DFT results

* lithium in copper: DFT-r2SCAN slope of the stacking-fault energy -1.02 mJ/m² per at.%, stacking-fault energy of the pure metal 51.1 mJ/m², volume added per dissolved atom 0.374 Å³
* germanium in silver: DFT-r2SCAN slope of the stacking-fault energy -1.014 mJ/m² per at.%, stacking-fault energy of the pure metal 18.212 mJ/m², volume added per dissolved atom 0.090 Å³